DFT results

According to r2SCAN+U, ZnPuF5 (space group C2/c) has a fluorine 2p occupation number per atom of 5.6 and a F 2p-band center vs. VBM (occupied states) of -5.31 eV. At the r2SCAN with HSE06 band edges level, the point defect Li_Mg in MgO6P2 (space group C2/c) (Wyckoff 4c, x = 0.25, y = 0.25, z = 0) (remark: further charges may be stable) shows a luminescence band width at 300 K for capture of an electron by the defect with charge 0 of 0.96 eV. At the r2SCAN with HSE06 band edges level, the point defect Hf_Y in xenotime O4PY shows an ε(+/0) − E_v of 5.95 eV, an E_c − ε(+/0) of 1.87 eV, an ε(0/-) − E_v of 7.42 eV and an E_c − ε(0/-) of 0.40 eV. At the r2SCAN+rVV10 shifted to the HSE06 gap level, Br6CsHgTl (space group P312) shows a calculated onset–gap separation (E_onset − E_gap) of 0.28 eV, a direct absorption edge (α = 10 μm⁻¹) of 3.23 eV, a direct optical absorption coefficient α at λ = 589 nm of 0.00 per μm and a η_max of an ideal 0.5 μm thick solar cell (direct transitions only) of 6.5 %. At the AM05 level, Cd4MgTe5 (space group I-4m2) shows a lowest Γ-point phonon frequency excluding acoustic modes (imaginary reported as negative) of 27.17 1/cm. According to PBE0, Ba2O8V2Zn (space group P2_1/c) has a formation enthalpy of -2.72 eV atom⁻¹. According to r2SCAN+rVV10, La3PuRb4Se8 (space group R-3m) has a total magnetic moment per atom of 0.31 μB per atom. At the r²SCAN level, K4Nb2O7(1 1 -1) surface (space group C2/m) shows a surface energy γ of 0.33 J m-2.